Calculated properties

Within HSE06, Ca3TaNb3N8 (space group R-3m) is found to have a computed energy band gap of 0.00 eV.

Sr2MnPt4Sn3 (space group P-4m2) was studied in r2SCAN, where its Sn 5p electron count per atom (filled states) equals 3.0 and its centroid of the occupied Sn 5p PDOS (E_F = 0) equals -3.32 eV.

YScGe2O7 (space group C2) was studied in r2SCAN, where its bulk-to-shear modulus ratio equals 2.90, its longitudinal wave speed c_L equals 6.64 km/s, its transverse speed of sound equals 3.23 km/s, its mean acoustic wave velocity equals 3.63 km/s, its Debye temperature θ_D equals 458 K and its minimum phonon thermal conductivity equals 1.3 W/(m K).

Within HSE06, MnRh2Al3 (space group P4/mmm) (under biaxial strain of +1.5% in the (001) plane) is found to have a lowest optical phonon frequency at Γ (imaginary shown as negative) of 106.8 cm^-1.

Within r2SCAN + spin-orbit coupling, LaNi3Pt2 (space group P6/mmm) is found to have a Ni orbital magnetic moment (spin quantization axis along c) of 0.050 μ_B, a Pt orbital magnetic moment (spin quantization axis along c) of 0.026 μ_B and a Pt orbital magnetic moment (spin quantization axis along a) of 0.050 μ_B.

Within r2SCAN, Mg3Au12Ga (space group P4/mmm) is found to have an average net Bader charge per Mg atom of 1.65 e, an average net Bader charge per Au atom of -0.47 e and an average net Bader charge per Ga atom of 0.67 e.

Within r2SCAN + spin-orbit coupling, electrons in ErBi2O4I (space group P4/mmm) is found to have a peak thermoelectric power factor per relaxation time at 300 K of 2.2 ×10¹⁰ W/(m K² s), a peak thermoelectric power factor per relaxation time at 600 K of 5.9 ×10¹⁰ W/(m K² s) and a peak thermoelectric power factor per relaxation time at 900 K of 9.5 ×10¹⁰ W/(m K² s).

Within r2SCAN+rVV10, the (10-10) surface plane of BaCuBi (space group P63/mmc) (Cu (out of CuBi) termination above Bi (out of CuBi) and 2 Ba) is found to have a surface energy σ of 0.74 J m-2.

A substitutional Mg impurity at the Hf site adjacent to a substitutional Ti impurity at the Hf site in monoclinic hafnium(IV) oxide (space group P21/c) was studied in HSE06, where its total magnetic moment in charge state 0 equals 0 μ_B, its total magnetic moment in charge state -2 equals 0 μ_B and its total magnetic moment in charge state -3 equals 1 μ_B.

RbK3Au2Sb2 (space group Pm) was studied in r2SCAN+rVV10, where its energy above hull (E_hull) equals 3 meV per atom, its cohesive energy equals 2.68 eV/atom, its ρ equals 5.16 g/cm³ and its formation energy with SOC equals -0.571 eV/atom.

Within HSE06, the (331) surface plane of vacancy-ordered double perovskite cesium hexaiodohafnate (2 I (out of CsI3) termination above CsI (out of CsI3) and Hf, from the bulk band edges) is found to have a surface electron affinity of 3.39 eV.

Within r2SCAN, Ca3Rh2Pd2As4 (space group P-3m1) is found to have an ε_2^inter(3 eV) of 8.6 and an ε_2^inter(5 eV) of 6.4.

Pt9CuSn2 (space group P4/mmm) was studied in r2SCAN, where its volume equals 15.7 Å³ per atom.

C2H4N8O2Rb2 (space group P21/c) was studied in r2SCAN+rVV10, where its elastic constant C44 equals 7.5 GPa, its elastic constant C55 equals 7.1 GPa, its elastic constant C66 equals 21.1 GPa, its elastic constant C15 equals 2.5 GPa, its elastic constant C25 equals 4.7 GPa and its elastic constant C35 equals 6.9 GPa.

Electrons in SrCaMgF6 (space group P-31c) was studied in HSE06 + spin-orbit coupling, where its thermoelectric power at 300 K and a carrier density of 1e+18 cm⁻³ equals -418 uV/K, its thermoelectric power at 300 K and a carrier density of 1e+19 cm⁻³ equals -224 uV/K and its thermoelectric power at 300 K and a carrier density of 1e+20 cm⁻³ equals -72 uV/K.

Within r2SCAN+rVV10 shifted to the HSE06 gap, K3Tl2US6 (space group P-1) is found to have a computed energy difference ΔE (absorption onset minus band gap) of 0.05 eV, an E_onset (direct absorption, α = 10/μm) of 0.97 eV, an α_dir(589 nm) of 14 per μm and a photovoltaic efficiency limit of a 0.5 μm film from direct optical transitions of 22.4 %.

Within r2SCAN+SOC, RbScSnBr6 (space group P312) is found to have a volume of 38.5 Å³ per atom.

AcBeZrN3 (space group P21/m) was studied in r2SCAN, where its Be-site V_zz equals -0.47 ×10²¹ V/m², its η_Q(Be) equals 0.11, its Be NQCC (absolute value) equals 0.604 MHz, its highest Be NQR frequency equals 0.303 MHz, its Ac-site V_zz equals -43.6 ×10²¹ V/m² and its η_Q(Ac) equals 0.36.

Within PBEsol, SrAl2H2 (space group P-3m1) (on the lattice of SrGa2H2) (remark: doubtful) is found to have an intraband plasma energy for polarisation parallel to the c axis of 2.180 eV and a c-axis resistivity scaling figure of merit (ρ_0λ) of 67.75 10⁻¹⁶ Ω m².

BaRh3Sn2 (space group P6/mmm) (-3% biaxial strain in (11-20), no Poisson relaxation) was studied in r2SCAN, where its ⟨d_NN⟩ equals 2.716 Å, its shortest Ba–X distance (X in the first shell) equals 3.398 Å and its d_max from Ba to its first coordination shell equals 3.845 Å.

Within r2SCAN, Ir3PdGe4 (space group Pm) is found to have a ⟨ε_2^inter⟩ (800–2500 nm) of 14.

Within r2SCAN+rVV10, CsAuPuTe3 (space group P21/m) is found to have a magnetization M of 0.00 μ_B/atom.

Within r2SCAN+rVV10 with HSE06 band edges, interstitial Ge in PdGeO4 (space group C2/m) (remark: further charges may be stable) is found to have an emission FWHM at 300 K for hole capture in charge state +3 of 0.45 eV.

tritin tetraoxide (space group Pbam) was studied in PBEsol, where its computed smallest valence-to-conduction band gap at the same k-point equals 0.882 eV.

lithium hexahydroxostannate (space group P21/c) was studied in r2SCAN, where its incompressibility equals 47 GPa.

Within HSE06, an O-on-N antisite defect adjacent to a vacant Si site in sinoite (disilicon dinitride oxide) (remark: O_N–v_Si can rearrange into a lower defect; the host may rearrange around v_Si(-2); v_Si can rearrange into a lower defect) is found to have an association energy (O_N^{•} + Vac_Si′′ → (O_N–Vac_Si)′, isolated defects minus complex) of 3.73 eV.

A statistically disordered mixed crystal of Ba2VAsO7 (space group P-1) was studied in r2SCAN, where its mixing enthalpy ΔH_mix equals -1.1 meV per atom, its alloy interaction parameter equals -0.025 eV per shared site, its ρ equals 4.68 g/cm³ and its (V − V_Vegard)/V_Vegard equals 0.1 %.

NiPd7B4 (space group Cm) ([001] axis strained uniaxially by -1.6%) was studied in r2SCAN, where its volume equals 12.3 Å³ per atom.

Within r2SCAN, K3Rh2IrSe6 (space group C2/m) is found to have an average net Bader charge per K atom of 0.78 e, an average net Bader charge per Rh atom of 0.35 e, an average net Bader charge per Ir atom of 0.27 e and an average net Bader charge per Se atom of -0.55 e.

The (010) surface plane of MgIrP (space group P21/c) (MgIrP termination above MgIrP) was studied in r2SCAN, where its surface energy σ equals 1.18 J m-2.

Within r2SCAN+rVV10, K2ZnTe2 (space group Ibam) is found to have an average on-site force constant of K of 27 N/m, an average on-site force constant of Zn of 76 N/m and an average on-site force constant of Te of 70 N/m.

a Na (100)/LaZn (100) stack was studied in r2SCAN+rVV10, where its work of separation per unit area equals 1.09 J m-2, its minimum atom–atom distance between film and substrate equals 2.87 Å and its Φ(Na) − Φ(LaZn) equals -1.45 eV.